DFT results

crystal, symmetry, functional, result
Sc12Fe6Ga, Im-3, r2SCAN, volume of the unit cell 738.0 Å³; number of formula units Z 2
PbAl2HfO6, #44, LDA, conventional cell volume 204.0 Å³; number of formula units Z 2
Pb2GeSi7, #160, PBEsol, unit cell volume (hexagonal axes) 708.9 Å³; number of formula units Z 3; volume per atom 23.63 Å³
CrF2, #140, r2SCAN+U, unit cell volume 171.7 Å³; number of formula units Z 4